Computed values

When tetragonal BiNd<sub>2</sub>N [P4/nmm, no. 129] is calculated with r2SCAN with spin–orbit coupling (remark: The undoped crystal's own electrons and holes change the coefficient by 10 μV/K or more up to 10²⁰ per cm³ at 300 K, up to 10²¹ at 600 K and up to 10²¹ at 900 K, and the second set's often at heavier doping and lower temperature too. Those values, of which some even have their sign reversed, hang on the overlap, and on giving electrons and holes the same relaxation time. r2SCAN can close a real gap. In the DFT code and without spin-orbit coupling, HSE06 gives these bands no gap), the undoped Seebeck coefficient at 300 K is 10 μV/K, the undoped Seebeck coefficient at 600 K is 3 μV/K and the undoped Seebeck coefficient at 900 K is -5 μV/K. When Cu3NbTe3Se [R3m] is calculated with r2SCAN with spin–orbit coupling (remark: The undoped crystal's own electrons and holes change the coefficient by 10 μV/K or more up to 10¹⁸ per cm³ at 900 K, and the second set's often at heavier doping and lower temperature too. Those values hang on the gap, and on giving electrons and holes the same relaxation time. r2SCAN usually makes a gap too narrow. HSE06 gives these bands a gap of 1.40 eV), the undoped thermopower at 600 K with ∇T along a is 330 μV/K, the undoped thermopower at 900 K with ∇T along a is 214 μV/K, the intrinsic Seebeck coefficient along the c axis at 600 K is 175 μV/K and the intrinsic Seebeck coefficient along the c axis at 900 K is 168 μV/K. When triclinic VBa<sub>4</sub>N<sub>4</sub> [P-1, no. 2] is calculated with HSE06 with spin–orbit coupling, the zero-doping Seebeck coefficient at 300 K in the third most conductive principal direction is -411 μV/K, the zero-doping Seebeck coefficient at 600 K in the third most conductive principal direction is -308 μV/K and the zero-doping Seebeck coefficient at 900 K in the third most conductive principal direction is -264 μV/K. We ran HSE06 with spin–orbit coupling on monoclinic Ba<sub>3</sub>Si<sub>2</sub>As<sub>4</sub> [C2/c, no. 15] and found that its undoped Seebeck coefficient at 900 K is -536 μV/K. We ran HSE06 with spin–orbit coupling on orthorhombic Bi<sub>2</sub>ZnCa<sub>2</sub> [Cmc2<sub>1</sub>, no. 36] and found that its undoped Seebeck coefficient at 300 K is -19 μV/K, its undoped Seebeck coefficient at 600 K is -22 μV/K and its undoped Seebeck coefficient at 900 K is -24 μV/K. When triclinic ordered Ge<sub>0.3125</sub>Si<sub>0.6875</sub> [P1, no. 1] is calculated with HSE06 with spin–orbit coupling, the undoped Seebeck coefficient at 600 K is -128 μV/K and the undoped Seebeck coefficient at 900 K is -38 μV/K. When tetragonal PdPbF<sub>4</sub> [I4/mcm, no. 140] is calculated with r2SCAN with spin–orbit coupling (remark: The undoped crystal's own electrons and holes change the coefficient by 10 μV/K or more up to 10¹⁹ per cm³ at 900 K, and the second set's often at heavier doping and lower temperature too. Those values, of which some even have their sign reversed, hang on the gap, and on giving electrons and holes the same relaxation time. r2SCAN usually makes a gap too narrow. HSE06 gives these bands a gap of 2.87 eV; The holes are so heavy that they may hop rather than move in bands, which the calculation assumes), the undoped Seebeck coefficient at 900 K is -703 μV/K. We ran r2SCAN with spin–orbit coupling on orthorhombic PtLi<sub>2</sub>H<sub>2</sub> [Immm, no. 71] (remark: The undoped crystal's own electrons and holes change the coefficient by 10 μV/K or more up to 10²¹ per cm³ at 300 K, up to 10²¹ at 600 K and up to 10²¹ at 900 K, and the second set's often at heavier doping and lower temperature too. Those values hang on the overlap, and on giving electrons and holes the same relaxation time. r2SCAN can close a real gap. HSE06 gives these bands no gap) and found that its intrinsic Seebeck coefficient along the c axis at 300 K is -6 μV/K, its intrinsic Seebeck coefficient along the c axis at 600 K is -8 μV/K and its intrinsic Seebeck coefficient along the c axis at 900 K is -12 μV/K. We ran r2SCAN with spin–orbit coupling on triclinic Au<sub>2</sub>PdF<sub>6</sub> [P-1, no. 2] (remark: The undoped crystal's own electrons and holes change the coefficient by 10 μV/K or more up to 10²⁰ per cm³ at 600 K and up to 10²¹ at 900 K, and the second set's often at heavier doping and lower temperature too. Those values, of which some even have their sign reversed, hang on the gap, and on giving electrons and holes the same relaxation time. r2SCAN usually makes a gap too narrow. HSE06 gives these bands a gap of 1.90 eV; The holes are so heavy that they may hop rather than move in bands, which the calculation assumes) and found that its S (undoped, highest-σ direction, 300 K) is -822 μV/K, its S (undoped, highest-σ direction, 600 K) is -496 μV/K, its S (undoped, highest-σ direction, 900 K) is -366 μV/K, its Seebeck coeff. (intrinsic, 2nd most conductive direction, 300 K) is -140 μV/K, its Seebeck coeff. (intrinsic, 2nd most conductive direction, 600 K) is -258 μV/K and its Seebeck coeff. (intrinsic, 2nd most conductive direction, 900 K) is -256 μV/K. We ran HSE06 with spin–orbit coupling on hexagonal tungsten sulfide selenide [P-6m2, no. 187] and found that its undoped Seebeck coefficient at 600 K is -217 μV/K and its undoped Seebeck coefficient at 900 K is -172 μV/K. We ran r2SCAN with spin–orbit coupling on orthorhombic In<sub>3</sub>AsSe<sub>3</sub> [Pmn2<sub>1</sub>, no. 31] (remark: The undoped crystal's own electrons and holes change the coefficient by 10 μV/K or more up to 10¹⁸ per cm³ at 600 K and up to 10¹⁹ at 900 K, and the second set's often at heavier doping and lower temperature too. Those values, of which some even have their sign reversed, hang on the gap, and on giving electrons and holes the same relaxation time. r2SCAN usually makes a gap too narrow. HSE06 gives these bands a gap of 1.01 eV) and found that its undoped Seebeck coefficient at 300 K is -706 μV/K, its undoped Seebeck coefficient at 600 K is -353 μV/K and its undoped Seebeck coefficient at 900 K is -244 μV/K. When rhombohedral GeP<sub>2</sub>Se<sub>6</sub> [R3, no. 146] is calculated with r2SCAN with spin–orbit coupling (remark: The undoped crystal's own electrons and holes change the coefficient by 10 μV/K or more up to 10¹⁸ per cm³ at 600 K and up to 10²⁰ at 900 K, and the second set's often at heavier doping and lower temperature too. Those values, of which some even have their sign reversed, hang on the gap, and on giving electrons and holes the same relaxation time. r2SCAN usually makes a gap too narrow. HSE06 gives these bands a gap of 1.01 eV), the undoped Seebeck coefficient at 600 K is -334 μV/K and the undoped Seebeck coefficient at 900 K is -217 μV/K. When marcasite-type ruthenium diantimonide is calculated with r2SCAN with spin–orbit coupling (remark: The undoped crystal's own electrons and holes change the coefficient by 10 μV/K or more up to 10¹⁸ per cm³ at 300 K, up to 10²⁰ at 600 K and up to 10²⁰ at 900 K, and the second set's often at heavier doping and lower temperature too. Those values hang on the gap, and on giving electrons and holes the same relaxation time. HSE06 gives these bands a gap of 0.52 eV), the undoped thermopower at 300 K with ∇T along a is 37 μV/K, the undoped thermopower at 600 K with ∇T along a is 43 μV/K, the undoped thermopower at 900 K with ∇T along a is 37 μV/K, the Seebeck coefficient S<sub>b</sub> of the undoped material at 300 K is 302 μV/K, the Seebeck coefficient S<sub>b</sub> of the undoped material at 600 K is 238 μV/K and the Seebeck coefficient S<sub>b</sub> of the undoped material at 900 K is 203 μV/K. When monoclinic In<sub>2</sub>Ag<sub>2</sub>GeSe<sub>6</sub> [Cc, no. 9] is calculated with HSE06 with spin–orbit coupling, the S (undoped, highest-σ direction, 900 K) is -669 μV/K, the Seebeck coeff. (intrinsic, 2nd most conductive direction, 900 K) is -635 μV/K and the zero-doping Seebeck coefficient at 900 K in the third most conductive principal direction is -580 μV/K. When orthorhombic YVO<sub>8</sub>Se<sub>2</sub> [Aem2, no. 39] is calculated with r2SCAN with spin–orbit coupling, the undoped Seebeck coefficient at 900 K is 134 μV/K. When monoclinic TeSeO [P2<sub>1</sub>/m, no. 11] is calculated with r2SCAN with spin–orbit coupling, the S (undoped, highest-σ direction, 900 K) is -740 μV/K, the Seebeck coeff. (intrinsic, 2nd most conductive direction, 900 K) is -386 μV/K and the zero-doping Seebeck coefficient at 900 K in the third most conductive principal direction is 462 μV/K. When monoclinic CdHg<sub>2</sub>S<sub>3</sub> [Cc, no. 9] is calculated with HSE06 with spin–orbit coupling, the undoped Seebeck coefficient at 600 K is -552 μV/K and the undoped Seebeck coefficient at 900 K is -345 μV/K. When ThSiS [I4/mmm] is calculated with r2SCAN with spin–orbit coupling (remark: The undoped crystal's own electrons and holes change the coefficient by 10 μV/K or more up to 10²¹ per cm³ at 300 K, up to 10²¹ at 600 K and up to 10²¹ at 900 K, and the second set's often at heavier doping and lower temperature too. Those values hang on the overlap, and on giving electrons and holes the same relaxation time. r2SCAN can close a real gap. HSE06 gives these bands no gap), the undoped thermopower at 300 K with ∇T along a is 53 μV/K, the undoped thermopower at 600 K with ∇T along a is 63 μV/K, the undoped thermopower at 900 K with ∇T along a is 49 μV/K and the intrinsic Seebeck coefficient along the c axis at 900 K is -23 μV/K. When tetragonal ordered Sr<sub>0.2</sub>Ca<sub>0.8</sub>Te [I4/mmm, no. 139] is calculated with r2SCAN with spin–orbit coupling, the undoped Seebeck coefficient at 900 K is -242 μV/K. When tetragonal ZrOTe [P4/nmm, no. 129] is calculated with r2SCAN with spin–orbit coupling (remark: The undoped crystal's own electrons and holes change the coefficient by 10 μV/K or more up to 10¹⁸ per cm³ at 600 K and up to 10¹⁹ at 900 K, and the second set's often at heavier doping and lower temperature too. Those values hang on the gap, and on giving electrons and holes the same relaxation time. r2SCAN usually makes a gap too narrow. HSE06 gives these bands a gap of 1.04 eV), the undoped Seebeck coefficient at 600 K is 256 μV/K and the undoped Seebeck coefficient at 900 K is 214 μV/K. When monoclinic tantalum trisulphide [P2<sub>1</sub>/m, no. 11] is calculated with r2SCAN with spin–orbit coupling (remark: The undoped crystal's own electrons and holes change the coefficient by 10 μV/K or more up to 10¹⁹ per cm³ at 300 K, up to 10²⁰ at 600 K and up to 10²⁰ at 900 K, and the second set's often at heavier doping and lower temperature too. Those values, of which some even have their sign reversed, hang on the gap, and on giving electrons and holes the same relaxation time. r2SCAN usually makes a gap too narrow. HSE06 gives these bands a gap of 0.49 eV), the S (undoped, highest-σ direction, 300 K) is -118 μV/K, the S (undoped, highest-σ direction, 600 K) is -100 μV/K, the S (undoped, highest-σ direction, 900 K) is -94 μV/K, the Seebeck coeff. (intrinsic, 2nd most conductive direction, 300 K) is 279 μV/K, the Seebeck coeff. (intrinsic, 2nd most conductive direction, 600 K) is 164 μV/K and the Seebeck coeff. (intrinsic, 2nd most conductive direction, 900 K) is 117 μV/K. When RuBr3 [Pmmn] is calculated with HSE06 with spin–orbit coupling, the undoped thermopower at 600 K with ∇T along a is -753 μV/K, the undoped thermopower at 900 K with ∇T along a is -518 μV/K, the intrinsic Seebeck coefficient along the c axis at 600 K is -455 μV/K and the intrinsic Seebeck coefficient along the c axis at 900 K is -261 μV/K. When orthorhombic HgGeS [Pmmn, no. 59] is calculated with r2SCAN with spin–orbit coupling (remark: The undoped crystal's own electrons and holes change the coefficient by 10 μV/K or more up to 10²⁰ per cm³ at 300 K, up to 10²⁰ at 600 K and up to 10²⁰ at 900 K, and the second set's often at heavier doping and lower temperature too. Those values, of which some even have their sign reversed, hang on the overlap, and on giving electrons and holes the same relaxation time. r2SCAN can close a real gap. HSE06 gives these bands no gap), the undoped thermopower at 300 K with ∇T along a is -15 μV/K, the undoped thermopower at 600 K with ∇T along a is -30 μV/K, the undoped thermopower at 900 K with ∇T along a is -47 μV/K, the Seebeck coefficient S<sub>b</sub> of the undoped material at 300 K is -2 μV/K, the Seebeck coefficient S<sub>b</sub> of the undoped material at 600 K is 3 μV/K and the Seebeck coefficient S<sub>b</sub> of the undoped material at 900 K is 8 μV/K. When tetragonal CdAg<sub>2</sub>GeO<sub>4</sub> [I-4, no. 82] is calculated with r2SCAN with spin–orbit coupling (remark: The undoped crystal's own electrons and holes change the coefficient by 10 μV/K or more up to 10²⁰ per cm³ at 300 K, up to 10²⁰ at 600 K and up to 10²¹ at 900 K, and the second set's often at heavier doping and lower temperature too. Those values, of which some even have their sign reversed, hang on the overlap, and on giving electrons and holes the same relaxation time. r2SCAN can close a real gap. HSE06 gives these bands a gap of 0.83 eV), the undoped thermopower at 300 K with ∇T along a is -5 μV/K, the undoped thermopower at 600 K with ∇T along a is -25 μV/K, the undoped thermopower at 900 K with ∇T along a is -43 μV/K, the intrinsic Seebeck coefficient along the c axis at 300 K is -57 μV/K, the intrinsic Seebeck coefficient along the c axis at 600 K is -82 μV/K and the intrinsic Seebeck coefficient along the c axis at 900 K is -93 μV/K.